{"formula": "Mg2ZnP2", "sg": "P3m1", "case": "interstitial H", "xc": "DFT-HSE06", "transition level (+1/−1) above E_v [eV]": 1.09, "transition level (+1/−1) below E_c [eV]": 0.56}
{"formula": "BaTe4O9", "sg": "C2/c", "case": "native Te interstitial", "xc": "DFT-HSE06", "remark": "further charges may be stable", "transition level (+4/+2) above E_v [eV]": 1.17, "transition level (+4/+2) below E_c [eV]": 3.13, "transition level (+2/0) above E_v [eV]": 1.82, "transition level (+2/0) below E_c [eV]": 2.48, "transition level (0/−2) above E_v [eV]": 2.84, "transition level (0/−2) below E_c [eV]": 1.46}
{"formula": "rhombohedral Al4C3", "case": "Al-on-C antisite, site 3a at 0 0 0", "xc": "DFT-HSE06", "remark": "further charges may be stable", "transition level (+3/+1) above E_v [eV]": 0.57, "transition level (+3/+1) below E_c [eV]": 1.58, "donor level (+1/0) above E_v [eV]": 0.74, "donor level (+1/0) below E_c [eV]": 1.42, "acceptor level (0/−1) above E_v [eV]": 1.03, "acceptor level (0/−1) below E_c [eV]": 1.13}
{"formula": "beta-SbO2", "case": "O vacancy, site 8f at 0.19 0.45 0.68", "xc": "r2SCAN with HSE06 band edges", "transition level (+2/0) above E_v [eV]": 1.60, "transition level (+2/0) below E_c [eV]": 1.92, "acceptor level (0/−1) above E_v [eV]": 2.49, "acceptor level (0/−1) below E_c [eV]": 1.02, "double acceptor level (−1/−2) above E_v [eV]": 2.62, "double acceptor level (−1/−2) below E_c [eV]": 0.90}
{"formula": "Ba2LaBiO6", "sg": "C2/m", "case": "K-for-Ba substitution", "xc": "DD-RSH-CAM", "double donor level (+2/+1) above E_v [eV]": 1.41, "double donor level (+2/+1) below E_c [eV]": 3.22, "transition level (+1/−1) above E_v [eV]": 1.61, "transition level (+1/−1) below E_c [eV]": 3.02}
{"formula": "BiRuSe", "sg": "P21/c", "case": "P-for-Se substitution", "xc": "r2SCAN with HSE06 band edges", "transition level (+1/−1) above E_v [eV]": 0.32, "transition level (+1/−1) below E_c [eV]": 0.62}
{"formula": "Mg2HgTe3", "sg": "Cc", "case": "Hg-on-Mg antisite, site 4a at 0 0.08 0", "xc": "DFT-HSE06", "remark": "further charges may be stable", "transition level (+2/0) above E_v [eV]": 0.10, "transition level (+2/0) below E_c [eV]": 1.98}
{"formula": "Li2PtH6", "sg": "Fm-3m", "case": "H vacancy", "xc": "DD-RSH-CAM", "donor level (+1/0) above E_v [eV]": 3.26, "donor level (+1/0) below E_c [eV]": 1.65, "acceptor level (0/−1) above E_v [eV]": 3.59, "acceptor level (0/−1) below E_c [eV]": 1.32}
{"formula": "6H-ZnS", "case": "native S interstitial", "xc": "r2SCAN with HSE06 band edges", "donor level (+1/0) above E_v [eV]": 0.67, "donor level (+1/0) below E_c [eV]": 2.72, "transition level (0/−2) above E_v [eV]": 3.17, "transition level (0/−2) below E_c [eV]": 0.22}
{"formula": "perovskite KMgF3", "case": "native F interstitial", "xc": "DFT-HSE06", "donor level (+1/0) above E_v [eV]": 0.50, "donor level (+1/0) below E_c [eV]": 9.11, "acceptor level (0/−1) above E_v [eV]": 3.12, "acceptor level (0/−1) below E_c [eV]": 6.49}
{"formula": "MgSnSb2", "sg": "I-42d", "case": "O on Sb's site", "xc": "r2SCAN+rVV10 with HSE06 band edges", "donor level (+1/0) above E_v [eV]": 0.18, "donor level (+1/0) below E_c [eV]": 0.85, "acceptor level (0/−1) above E_v [eV]": 0.33, "acceptor level (0/−1) below E_c [eV]": 0.70}
{"formula": "wurtzite AlN", "case": "pair made of a C-for-N substitution and an Al vacancy", "xc": "DFT-HSE06", "remark": "C_N–v_Al(+4) can rearrange into a lower defect; C_N–v_Al(+4) may not be converged; C_N–v_Al(+3) can rearrange into a lower defect; C_N–v_Al(+3) may not be converged; C_N–v_Al can rearrange into a lower defect", "transition level (+4/+3) above E_v [eV]": 0.87, "transition level (+4/+3) below E_c [eV]": 4.73}
{"formula": "monoclinic HfO2", "sg": "P21/c", "case": "interstitial Hf", "xc": "r2SCAN with HSE06 band edges", "remark": "further charges may be stable", "transition level (+4/+3) above E_v [eV]": 3.16, "transition level (+4/+3) below E_c [eV]": 2.53, "triple donor level (+3/+2) above E_v [eV]": 3.85, "triple donor level (+3/+2) below E_c [eV]": 1.84, "double donor level (+2/+1) above E_v [eV]": 4.17, "double donor level (+2/+1) below E_c [eV]": 1.51}
{"formula": "YP5", "sg": "P21/m", "case": "Si on P's site, site 4f at 0.38 0.59 0.05", "xc": "DFT-HSE06", "acceptor level (0/−1) above E_v [eV]": 0.20, "acceptor level (0/−1) below E_c [eV]": 0.51}
{"formula": "Cu2CdSiSeS3", "sg": "Cm", "case": "Se vacancy", "xc": "DD-RSH-CAM", "transition level (+2/0) above E_v [eV]": 0.75, "transition level (+2/0) below E_c [eV]": 1.91, "acceptor level (0/−1) above E_v [eV]": 2.36, "acceptor level (0/−1) below E_c [eV]": 0.30, "double acceptor level (−1/−2) above E_v [eV]": 2.64, "double acceptor level (−1/−2) below E_c [eV]": 0.02}
{"formula": "CaC2", "sg": "I4/mmm", "case": "C vacancy", "xc": "DD-RSH-CAM", "donor level (+1/0) above E_v [eV]": 2.51, "donor level (+1/0) below E_c [eV]": 1.42}
{"formula": "CuP2Se", "sg": "Pbca", "case": "F-for-Se substitution", "xc": "r2SCAN+rVV10 with HSE06 band edges", "transition level (+1/−1) above E_v [eV]": 0.46, "transition level (+1/−1) below E_c [eV]": 1.00}
{"formula": "ordered In0.875Al0.125P", "sg": "F-43m", "case": "native P interstitial", "xc": "r2SCAN+rVV10 with HSE06 band edges", "acceptor level (0/−1) above E_v [eV]": 1.33, "acceptor level (0/−1) below E_c [eV]": 0.37}
{"formula": "GaPSeS3", "sg": "P1", "case": "Se vacancy", "xc": "DD-RSH-CAM", "double acceptor level (−1/−2) above E_v [eV]": 2.72, "double acceptor level (−1/−2) below E_c [eV]": 0.95}
{"formula": "Bi6Ti3TeO18", "sg": "P1", "case": "Ti vacancy, site 1a at 0.36 0.04 0.78", "xc": "DFT-HSE06", "transition level (−2/−4) above E_v [eV]": 1.56, "transition level (−2/−4) below E_c [eV]": 2.18}
{"formula": "ZnSn2O5", "sg": "Cmcm", "case": "Al-for-Sn substitution", "xc": "DFT-HSE06", "donor level (+1/0) above E_v [eV]": 0.62, "donor level (+1/0) below E_c [eV]": 2.12, "acceptor level (0/−1) above E_v [eV]": 0.77, "acceptor level (0/−1) below E_c [eV]": 1.97}
{"formula": "AlTaO4", "sg": "Pbcn", "case": "native Ta interstitial", "xc": "DD-RSH-CAM", "remark": "further charges may be stable", "transition level (+5/+3) above E_v [eV]": 4.47, "transition level (+5/+3) below E_c [eV]": 1.70, "transition level (+3/+1) above E_v [eV]": 4.60, "transition level (+3/+1) below E_c [eV]": 1.57, "donor level (+1/0) above E_v [eV]": 4.74, "donor level (+1/0) below E_c [eV]": 1.43}
{"formula": "SrSc2O4", "sg": "Pnma", "case": "Li on Sr's site", "xc": "r2SCAN with HSE06 band edges", "donor level (+1/0) above E_v [eV]": 0.52, "donor level (+1/0) below E_c [eV]": 4.64, "acceptor level (0/−1) above E_v [eV]": 0.66, "acceptor level (0/−1) below E_c [eV]": 4.50}
{"formula": "PdSe", "sg": "P42/mbc", "case": "Cu interstitial defect", "xc": "DFT-HSE06", "donor level (+1/0) above E_v [eV]": 0.91, "donor level (+1/0) below E_c [eV]": 0.01}